{"formula": "BaBOF3", "sg": "P21/c", "case": "S substituting for F (site 1 of 3), 1 in 24", "xc": "HISS", "remark": "doubtful: the cell isn't fully relaxed", "calculated widest gap near the Fermi level [eV]": 4.683, "calculated gap between filled and empty levels [eV]": 2.831, "net spin moment of the cell [μB]": 1, "largest spin moment on one atom [μB]": 0.474}
{"formula": "rhombohedral MnZnCa3O6", "sg": "No. 167", "xc": "AM05", "remark": "not the ground state", "calculated widest gap near the Fermi level [eV]": 1.488, "calculated gap between filled and empty levels [eV]": 1.488}
{"formula": "8H-SiC", "case": "In replacing Si (site 3 of 4), x_In = 3.12%", "xc": "r2SCAN meta-GGA", "calculated widest gap near the Fermi level [eV]": 1.546, "calculated gap between filled and empty levels [eV]": 0.000, "observed": "undoped SiC (8H, P63mc): band gap 2.86 eV (indirect, exciton gap)"}
{"formula": "orthorhombic Pt2PdSrO6", "sg": "No. 65", "xc": "HSE06 hybrid DFT", "calculated widest gap near the Fermi level [eV]": 1.599, "calculated gap between filled and empty levels [eV]": 1.599}
{"formula": "CdZn7O8", "sg": "P3m1", "xc": "HSE06 hybrid DFT", "calculated widest gap near the Fermi level [eV]": 1.699, "calculated gap between filled and empty levels [eV]": 1.699}
{"formula": "LiScPtGe", "sg": "F-43m", "xc": "HSE06 hybrid DFT", "calculated widest gap near the Fermi level [eV]": 1.354, "calculated gap between filled and empty levels [eV]": 1.354}
{"formula": "orthorhombic Ba5P4", "sg": "No. 64", "case": "Ge replacing P (next to 1 P), 1 of 16 replaced", "xc": "DSH", "remark": "doubtful", "calculated widest gap near the Fermi level [eV]": 0.743}
{"formula": "tetragonal Ba8Sb4OH2", "sg": "No. 139", "xc": "r2SCAN meta-GGA", "calculated widest gap near the Fermi level [eV]": 0.964, "calculated gap between filled and empty levels [eV]": 0.964}
{"formula": "triclinic MnLiPO5", "sg": "No. 2", "xc": "AM05+U", "calculated widest gap near the Fermi level [eV]": 1.008, "calculated gap between filled and empty levels [eV]": 1.008}
{"formula": "tetragonal Ag3LiI4", "sg": "No. 121", "xc": "vdW-DF3-opt1", "calculated widest gap near the Fermi level [eV]": 1.786, "calculated gap between filled and empty levels [eV]": 1.786}
{"formula": "cubic AlGa6InN8", "sg": "No. 216", "case": "neutral vacancy on the N sublattice (next to 1 Al and 3 Ga), 32 atoms/cell", "xc": "HSE06 hybrid DFT", "calculated widest gap near the Fermi level [eV]": 1.767, "calculated gap between filled and empty levels [eV]": 0.000}
{"formula": "orthorhombic Zn2SeTe", "sg": "No. 25", "case": "As replacing Te (site 2 of 2), x_As = 8.33%", "xc": "HSE06 hybrid DFT", "calculated widest gap near the Fermi level [eV]": 1.471, "calculated gap between filled and empty levels [eV]": 0.000, "observed": "undoped ZnSe0.5Te0.5 (alloy, F-43m): band gap 2.12 eV"}
{"formula": "monoclinic Zn3Cd3Mg2S8", "sg": "No. 6", "xc": "HSE06 hybrid DFT", "calculated widest gap near the Fermi level [eV]": 2.845, "calculated gap between filled and empty levels [eV]": 2.845}
{"formula": "CuIrS2", "sg": "P21/m", "case": "neutral Ir-on-S antisite (site 2 of 2), 32-atom cell", "xc": "DFT-LDA", "calculated widest gap near the Fermi level [eV]": 0.370, "calculated gap between filled and empty levels [eV]": 0.000}
{"formula": "CdI2-type SiS2", "sg": "P-3m1", "case": "Se substituting for S, 1 in 36", "xc": "r2SCAN+D3(BJ)", "calculated widest gap near the Fermi level [eV]": 1.597, "calculated gap between filled and empty levels [eV]": 1.597}
{"formula": "orthorhombic VCuK2S4", "sg": "No. 70", "xc": "HSE06 hybrid DFT", "calculated widest gap near the Fermi level [eV]": 2.356, "calculated gap between filled and empty levels [eV]": 2.356}